- Ti4Ni9Pd3 (Amm2): DFT-r2SCAN unit cell volume 393.0 Å³, number of atoms in the cell 32
- cubic IrMoTa2 (Fm-3m, cubic): DFT-r2SCAN unit cell volume 260.2 Å³, number of atoms in the cell 16
- hexagonal GaRh3CaGe (P-6m2, hexagonal): HISS+SOC unit cell volume 101.5 Å³, number of atoms in the cell 6, volume per atom 16.92 Å³
- tetragonal Sn3GeO8 (I-42m, tetragonal): rigid-ion Morse (force field) unit cell volume 269.6 Å³, number of formula units Z 2
- orthorhombic Ni3Ca2O5 (Immm, orthorhombic): PBE+U unit cell volume 231.8 Å³, number of formula units Z 2
- Ba5SeS3Te (Cm): DFT-PBEsol unit cell volume (20 atoms) 688.5 Å³, volume per atom 34.42 Å³
- trigonal CuPtPd (P-3m1, trigonal): DFT-r2SCAN unit cell volume (6 atoms) 84.24 Å³, volume per atom 14.04 Å³
- rhombohedral GaInSe3 (R32, rhombohedral): DFT-PBEsol unit cell volume (hexagonal axes, Z = 6) 699.9 Å³
- hexagonal SnCdSe2 (P-6m2, hexagonal): DFT-PBEsol unit cell volume 117.7 Å³, number of atoms in the cell 4
- orthorhombic ZrGe (Cmcm, orthorhombic): MACE-MPA-0 (machine-learned potential) unit cell volume (Z = 4) 150.4 Å³
- LiMnInCl4 (P21/m): r²SCAN+U+rVV10 unit cell volume (Z = 2) 334.3 Å³, volume per atom 23.88 Å³
- monoclinic Na3BSe2S (Cc, monoclinic): DFT (LDA) unit cell volume 592.9 Å³, number of formula units Z 4
- zinc-blende GaN (F-43m, cubic): PBE+D3(BJ) unit cell volume 92.25 Å³, number of formula units Z 4, volume per atom 11.53 Å³
- cubic Zr2La2O7 (Fd-3m, cubic): DFT-PBEsol unit cell volume 1238 Å³, number of formula units Z 8
- cubic Cu4RhNb (F-43m, cubic): DFT-HSE06 unit cell volume (24 atoms) 306.7 Å³
- TiNBr (R-3m): HSE06+D3(BJ) unit cell volume (hexagonal axes, Z = 6) 276.8 Å³